r²SCAN+rVV10 shifted to the HSE06 gap run on orthorhombic Ba₂ZnPuS₅ (Cmc2₁, orthorhombic) finished: calculated absorption onset relative to the band gap = 0.30 eV, energy at which direct absorption first reaches 10 per micrometre = 2.95 eV, optical absorption coefficient for vertical transitions at a wavelength of 589 nm = 8.3 per μm, limiting efficiency of a 0.5-micrometre-thick solar cell based on the direct absorption spectrum = 22.8 %
r2SCAN meta-GGA run on monoclinic Sc₃Te₂S₂ (C2/m, monoclinic), absolute temperature 600 K finished: median free path ℓ of the phonons that carry heat = 21 nm, median group velocity v_g of the heat carriers = 2.4 km/s, κ-weighted median phonon relaxation time = 7.7 ps
r2SCAN meta-GGA run on orthorhombic Y₆Cu₅Ag (Cmmm, orthorhombic) finished: interband ε_2 at 0.5 eV = 48, interband ε_2 at 0.75 eV = 49, interband ε_2 at 1 eV = 33, interband ε_2 at 1.25 eV = 13, interband ε_2 at 1.5 eV = 6.8, interband ε_2 at 2 eV = 5.4
r²SCAN and r²SCAN+rVV10 run on monoclinic BaAgBSe₃ (C2/m, monoclinic) (remark: has imaginary modes) finished: highest polar LO phonon frequency = 766 cm-1
r2SCAN meta-GGA run on Mg3Rh2Ga4 (C2/m) finished: bulk modulus B_0 = 101 GPa
r2SCAN meta-GGA run on tetragonal Zn₂OS (I-42d, tetragonal), absolute temperature 300 K finished: lattice thermal conductivity along the a axis within a single 100 nm grain = 8.0 W/(m·K), κ_L along b in a single 100 nm grain = 8.0 W/(m·K), c-axis lattice thermal conductivity of a single 100 nm grain = 8.7 W/(m·K)
r2SCAN meta-GGA run on tetragonal EuGa₄ (I4/mmm, tetragonal) finished: plasma energy ħω_p = 4.25 eV, square root of the mean-square Fermi velocity = 7.04 ×10⁵ m/s, ρλ = 21.4 ×10⁻¹⁶ Ω m², smallest intraband plasma frequency = 2.92 eV, plasma frequency along the direction where it is highest = 4.78 eV, ρλ along the most favorable axis = 17.9 ×10⁻¹⁶ Ω m²
r2SCAN meta-GGA run on HgZn(SCN)4 (I-4) finished: elastic shear modulus = 4.4 GPa, tensile modulus = 11.3 GPa, Poisson's ratio ν = 0.29, crystallographic density D_x = 2.91 g/cc, B = 6.2 GPa, universal anisotropy index A^U = 3.5